r2SCAN+U run on CaMgNiF6 (space group P-31c) finished: C11 = 142 GPa, C12 = 67.9 GPa, C13 = 65.2 GPa, C33 = 97.2 GPa, C44 = 49.9 GPa, C15 = 11.5 GPa
r2SCAN+rVV10 run on Rb2AuNbS4 (rubidium gold niobium sulfide) (space group Fddd, #70) finished: conduction-band effective mass along b = 1.2 m_0, electron mass parallel to the a-axis = 2.0 m_0, conduction-band effective mass along c = 2.1 m_0
DFT (r2SCAN) run on Li3InAs2 (lithium indium arsenide) (space group Ibam, #72) finished: closest Li–As contact distance = 2.59 Å, closest In–As contact distance = 2.69 Å
r2SCAN + spin-orbit coupling run on K2ZnF4 (potassium zinc fluoride) (space group I4/mmm, #139), electrons finished: Seebeck coefficient at 300 K and a carrier concentration of 1e+18 cm⁻³ = -411 μV/K, Seebeck coefficient at 300 K and a carrier concentration of 1e+19 cm⁻³ = -220 μV/K, Seebeck coefficient at 300 K and a carrier concentration of 1e+20 cm⁻³ = -72 μV/K
HSE06 + spin-orbit coupling run on Pb6S5 (space group C2/m) finished: Seebeck coefficient S of the undoped material in its most conductive direction at 300 K = 30 μV/K, Seebeck coefficient S of the undoped material in its most conductive direction at 600 K = 73 μV/K, Seebeck coefficient S of the undoped material in its most conductive direction at 900 K = 93 μV/K, undoped Seebeck coefficient along the second-best conducting direction at 300 K = -30 μV/K, undoped Seebeck coefficient along the second-best conducting direction at 600 K = -64 μV/K, undoped Seebeck coefficient along the second-best conducting direction at 900 K = -76 μV/K
r2SCAN + spin-orbit coupling run on Nb3WFe8 (space group P3m1) finished: mL(W) with spins along the c direction = -0.076 Bohr magnetons, orbital moment μL of W for spins parallel to the a axis = -0.076 Bohr magnetons
DFT (r2SCAN) run on Mn2CrSe4 (space group P-1) finished: C11 = 91.7 GPa, C12 = 35.6 GPa, C13 = 39.5 GPa, C22 = 108 GPa, C23 = 44.9 GPa, C33 = 104 GPa
PBEsol+DMFT run on WCr2BiO8 (tungsten chromium bismuth oxide) (space group Cmmm, #65), neutral vacant Cr site (VCr), 24-atom cell finished: largest long-lived d-shell local moment in the paramagnetic state = 2.771 Bohr magnetons, max. instantaneous d moment = 2.993 Bohr magnetons
DFT (r2SCAN) run on CuP2 (copper phosphide) (space group P21/c, #14), at 600 K finished: median heat-carrier MFP = 22 nm, median vg of heat-carrying phonons = 3.4 km/s, median lifetime of heat-carrying phonons = 6.5 ps
DFT (PBEsol) run on intermetallic MnFe2Ni (space group P4mm, #99), Al replacing Ni (AlNi), 1 in 9 (remark: doubtful: the cells may be in different spin or electronic states, so their differences needn't come from the stated change) finished: spin polarization near the Fermi level = -4.29 %, net spin magnetisation per cell = 23.38 Bohr magnetons, max. atomic spin moment ms = 2.291 Bohr magnetons
DFT (r2SCAN) run on PdNb4Se8 (palladium niobium selenide) (space group P63/mmc, #194) finished: theoretical energy band gap = 0.0 eV
DFT (r2SCAN) run on CaRh4Sn6 (space group I-42m) finished: volume-normalized absorption cross section of a small nanosphere in water (400–700 nm) = 10 μm²/μm³, volume-normalized absorption cross section of a small nanosphere in water (700–1350 nm) = 4.4 μm²/μm³
DFT (PBEsol) run on intermetallic CaInGa2 (space group Cmcm, #63) finished: formation energy = -0.4 eV per atom
r2SCAN+rVV10 run on Cs2NpSnS4 (cesium neptunium tin sulfide) (space group P2/m, #10) finished: conduction-band effective mass along b = 3.3 m_0, electron effective mass along [10−1] = 12 m_0, electron m* at 8° relative to [101] = 19 m_0
DFT (r2SCAN) run on intermetallic Ca5Rh12Ga7 (space group R-3m, #166) finished: closest Rh–Ga contact distance = 2.48 Å, closest Ca–Rh contact distance = 3.05 Å, closest Ca–Ga contact distance = 3.22 Å
DFT (LDA) run on Na2MnSnS4 (sodium manganese tin sulfide) (space group I-4, #82), +2% biaxial strain in the (001) plane finished: total magnetic moment per atom = 0.0 μ_B/atom
r2SCAN with HSE06 band edges run on Ca3Ga2N4 (calcium gallium nitride) (space group C2/c, #15), vacant N site (VN), site 8f at 0.12 0.33 0.02 (remark: further charges may be stable) finished: (3+/2+) CTL above the VBM = 0.18 eV, (3+/2+) CTL below the CBM = 3.00 eV, (2+/+) CTL above the VBM = 0.51 eV, (2+/+) CTL below the CBM = 2.67 eV, (+/-) CTL above the VBM = 2.50 eV, (+/-) CTL below the CBM = 0.68 eV
DFT (r2SCAN) run on Li4PbO4 (lithium lead oxide) (space group Cmcm, #63) finished: theoretical density = 5.08 g cm⁻³, energy relative to the most stable decomposition products = -13 meV atom⁻¹, cohesive energy per atom = 4.02 eV per atom; vs observed: density 4.98 g/cm³ (orthorhombic)
DFT (r2SCAN) run on intermetallic RbAu2Pb2 (space group C2/m, #12) finished: volume = 31 Å3/atom
r2SCAN shifted to the HSE06 gap run on Ba20Ru11IrO48 (barium ruthenium iridium oxide) (space group Pm, #6) finished: theoretical E_onset − Eg = 0.21 eV, direct-transition absorption onset at α = 10 × 10⁴ cm⁻¹ = 2.63 eV, 589 nm absorption coefficient due to k-conserving transitions = 1.5 per μm, photovoltaic efficiency limit of a 0.5 μm film from direct optical transitions = 20.5 %
DFT (LDA) run on RbLiZnTe2 (rubidium lithium zinc telluride) (space group P3m1, #156) (remark: doubtful) finished: harmonic average of the effective mass of holes over crystal directions = 0.349 m_0
DFT (r2SCAN) run on intermetallic Ba4Cu3In (space group Pmm2, #25) finished: principal component of the electric field gradient at the indium site = 4.91 ×10²¹ V/m², asymmetry parameter η of the In EFG tensor = 0.51, magnitude of CQ(In) = 91.6 MHz, highest nuclear quadrupole resonance frequency of indium = 14.9 MHz
r2SCAN+U run on CuCrF5 (copper chromium fluoride) (space group C2/m, #12) finished: energy above the hull (EAH) = 37 meV atom⁻¹, theoretical density = 3.88 g cm⁻³
r2SCAN+U run on Rb2KCeBr6 (rubidium potassium cerium bromide) (space group P21/c, #14) finished: 4p-projected electron count per Rb site in the occupied bands = 6.0, Rb 4p-band center vs. VBM (occupied states) = -10.41 eV, 3p-projected electron count per K site in the occupied bands = 6.0, K 3p-band center vs. VBM (occupied states) = -13.07 eV, 5d-projected electron count per Ce site in the occupied bands = 1.6, 4f-projected electron count per Ce site in the occupied bands = 1.2